DFT (r2SCAN) predicts that ZrTiNi3Pt3 (space group P63/mmc) has a cell volume of 226.1 Å³, a number of atoms in the cell of 16 and a volume per atom of 14.13 Å³. DFT (r2SCAN) gives Cu2ZnSiSeS3 (space group Pc, monoclinic) a cell volume of 298.7 Å³, a number of formula units Z of 2 and a volume per atom of 18.67 Å³. PET-OMat-S (machine-learned potential) predicts that W4Pd (space group Fmmm) has a unit cell volume (Z = 4) of 318.7 Å³ and a volume per atom of 15.93 Å³. hybrid DFT (HSE06) gives TaW6Mo (space group P4/mmm, tetragonal) a cell volume (8 atoms) of 128.0 Å³ and a volume per atom of 16.00 Å³. DFT (r2SCAN) predicts that Li2CaMgF6 (space group Iba2, orthorhombic) has a unit-cell volume (160 atoms) of 1826 Å³. DFT (PBE) predicts that Cd2SSe (space group P3m1, trigonal) has a volume of the conventional unit cell of 111.9 Å³ and a number of formula units Z of 1. r2SCAN+rVV10 predicts that Cs2MgCrS4 (space group Fddd) has a cell volume V (64 atoms) of 1967 Å³. HSE06+D3(BJ) predicts that Sb3AsO4F4 (space group P1, triclinic) has a unit cell volume of 202.5 Å³ and a number of formula units Z of 1. GFN1-xTB (tight binding) predicts that Al7PAs6 (space group R3, rhombohedral) has a unit cell volume (hexagonal axes) of 907.2 Å³, a number of atoms in the cell of 42 and a volume per atom of 21.60 Å³. DFT (PBEsol) gives CsZnSb (space group F-43m, cubic) a unit cell volume of 396.4 Å³, a number of formula units Z of 4 and a volume per atom of 33.04 Å³. DFT (PBE) predicts that Sn5S2SeTe2 (space group I4mm, tetragonal) has a volume of the unit cell of 594.6 Å³, a number of atoms in the cell of 20 and a volume per atom of 29.73 Å³. DFT (r2SCAN) predicts that CrTh2N3 (space group Immm, orthorhombic) has a unit cell volume of 175.7 Å³ and a number of atoms in the cell of 12. rigid-ion Morse (force field) predicts that Mg2ZnO3 (space group P3m1, trigonal) has a cell volume V of 143.0 Å³ and a number of atoms in the cell of 12. DFT (PBE) predicts that HfZrC2 (space group R-3m) has a volume of the conventional unit cell (hexagonal axes, 12 atoms) of 153.8 Å³. DFT (PBEsol) predicts that Pt2TiTeSe5 (space group Cm, monoclinic) has a unit cell volume (18 atoms) of 383.5 Å³ and a volume per atom of 21.31 Å³. DFT (PBEsol) gives Nb6Au7 (space group R-3m) a volume of the conventional unit cell (hexagonal axes, Z = 3) of 681.2 Å³ and a volume per atom of 17.47 Å³.